When hexagonal Hf9Re4Sn (P63/mmc, No. 194) is calculated with r2SCAN, the unit cell volume is 569.5 Å³, the number of formula units Z is 2 and the volume per atom is 20.34 Å³.

When rock-salt ThGe is calculated with r2SCAN, the conventional cell volume is 226.2 Å³ and the number of atoms in the cell is 8.

When tetragonal lithium cobalt oxide (LiCoO2) (P4/mmm, No. 123) is calculated with PET-OMat-S (machine-learned potential), the cell volume (4 atoms) is 34.13 Å³ and the volume per atom is 8.533 Å³.

When triclinic Ag7MgAl7TcF32 (P1, No. 1) is calculated with r2SCAN, the conventional cell volume is 591.8 Å³ and the number of atoms in the cell is 48.

When CsCl-type MnPd is calculated with MACE-MPA-0 (machine-learned potential) (remark: not the ground state), the volume of the unit cell (2 atoms) is 30.39 Å³.

We ran PBEsol on orthorhombic VWIrRh5 (Amm2, No. 38) and found that its unit cell volume (Z = 2) is 218.0 Å³.

We ran LDA on trigonal Sn3Si5GeC9 (P31m, No. 157) and found that its unit-cell volume (18 atoms) is 214.2 Å³.

When hexagonal Sc6FeSb2 (P-62m, No. 189) is calculated with r2SCAN, the unit cell volume is 199.8 Å³ and the number of atoms in the cell is 9.

We ran PBEsol on tetragonal Ba2TiSnS6 (P4mm, No. 99) and found that its unit-cell volume (Z = 1) is 242.8 Å³ and its volume per atom is 24.28 Å³.

When HfSe2 (R-3m) is calculated with rev-vdW-DF2, the conventional cell volume (hexagonal axes, 9 atoms) is 230.2 Å³.

When monoclinic Zn5HgO6 (C2/m, No. 12) is calculated with PBEsol, the unit cell volume is 253.8 Å³, the number of atoms in the cell is 24 and the volume per atom is 10.57 Å³.

When orthorhombic silver(III) oxide (Ag2O3) (Fdd2, No. 43) is calculated with r2SCAN, the unit cell volume is 500.4 Å³ and the number of atoms in the cell is 40.

When tetragonal GaAlN2 (I41/amd, No. 141) is calculated with PBE, the conventional cell volume (16 atoms) is 145.7 Å³.

We ran r2SCAN+rVV10 on monoclinic Ba8PdO2 (C2/m, No. 12) and found that its cell volume V is 1086 Å³, its number of formula units Z is 2 and its volume per atom is 49.37 Å³.

When TaRhTe2 (P3m1) is calculated with r2SCAN, the unit cell volume is 107.2 Å³, the number of atoms in the cell is 4 and the volume per atom is 26.81 Å³.

We ran PBE on orthorhombic Y4Mn13B4 (Cmmm, No. 65) and found that its volume of the unit cell is 635.9 Å³ and its number of atoms in the cell is 42.

When monoclinic Hf5TiSi6 (C2, No. 5) is calculated with SevenNet-0 (machine-learned potential), the unit cell volume is 404.2 Å³ and the number of formula units Z is 2.

When monoclinic Hg2Zn3Se3Te2 (Cm, No. 8) is calculated with PET-OMAD-S (machine-learned potential), the conventional cell volume is 538.2 Å³, the number of formula units Z is 2 and the volume per atom is 26.91 Å³.

We ran r2SCAN on Ba4ICl7 (Pm) and found that its unit-cell volume (12 atoms) is 373.1 Å³.

When CaZr2Pb2 (P4/nmm) is calculated with MACE-MPA-0 (machine-learned potential), the unit-cell volume is 287.6 Å³ and the number of atoms in the cell is 10.

When rhombohedral BaCoF6 (R-3m, No. 166) is calculated with HSE06, the unit cell volume (hexagonal axes) is 343.1 Å³ and the number of atoms in the cell is 24.

When tetragonal Cs8K2Cu2O4TeS (I4/mmm, No. 139) is calculated with GAM, the cell volume V is 1356 Å³ and the number of formula units Z is 2.

When orthorhombic In2PAs (Pmc21, No. 26) is calculated with MACE-MPA-0+D3(BJ) (machine-learned potential), the unit cell volume (8 atoms) is 217.6 Å³.

When cubic CsBe2F5 (P4132, No. 213) is calculated with r2SCAN0, the unit-cell volume (32 atoms) is 485.8 Å³.

When Rb2SnGeI6 (P4/mmm) is calculated with PBEsol, the conventional cell volume (10 atoms) is 431.4 Å³ and the volume per atom is 43.14 Å³.

When AgZn2AlO4 (I-42m) is calculated with r2SCAN, the cell volume V is 193.8 Å³, the number of formula units Z is 2 and the volume per atom is 12.11 Å³.

When rhombohedral In3GaAs4 (R3m, No. 160) is calculated with PBEsol, the cell volume (hexagonal axes) is 643.6 Å³ and the number of formula units Z is 3.

We ran PBE on MgCu2-type BaRh2 and found that its unit-cell volume (Z = 8) is 504.4 Å³.

We ran PET-OMAD-S (machine-learned potential) on monoclinic Cu3Si2 (C2/m, No. 12) and found that its volume of the unit cell (10 atoms) is 121.5 Å³.

When tetragonal Li2Co3 (P4/nmm, No. 129) is calculated with PBEsol, the unit-cell volume is 123.8 Å³, the number of atoms in the cell is 10 and the volume per atom is 12.38 Å³.

We ran PBEsol on tetragonal LaMnAu2 (P4/mmm, No. 123) and found that its volume of the conventional unit cell is 80.06 Å³ and its number of atoms in the cell is 4.

We ran BLYP on LiYF4 (I41/a) and found that its cell volume (Z = 4) is 301.9 Å³ and its volume per atom is 12.58 Å³.